compound & space group & theory & result \\
\hline
Ni2AuIn & P4/mmm & PBEsol+DMFT & electronic specific-heat coefficient γ 6.244 mJ/(mol K²) \\
ordered RhIn$_{0.8}$Ga$_{0.2}$ & P4/mmm & r2SCAN meta-GGA & energy above the hull (EAH) 6 meV atom⁻¹; cohesive energy (E$_{coh}$) 4.52 eV atom⁻¹; DOS at E$_{F}$ 0.29 per eV per atom; bare electronic specific heat coefficient γ 1.38 mJ/(mol K²); mass per unit volume 10.92 g/cm^3 \\
ordered Hf$_{0.75}$Zr$_{0.25}$ & Pmm2 & r2SCAN meta-GGA & energy above the hull (EAH) 18 meV atom⁻¹; cohesive energy (E$_{coh}$) 6.19 eV atom⁻¹; DOS at E$_{F}$ 0.64 per eV per atom; bare electronic specific heat coefficient γ 1.51 mJ/(mol K²); mass per unit volume 11.49 g/cm^3; DFT+SOC formation energy 0.005 eV atom⁻¹ \\
HfTaN & P3m1 & r²SCAN, harmonic & band-edge frequency ratio f$_{upper}$/f$_{lower}$ of the first phononic bandgap calculated with r2SCAN (1 if no gap exists) 2.3; r2SCAN ZPE 50.7 meV atom⁻¹; r2SCAN vibrational entropy at 298 K 77.4 J/(mol K) \\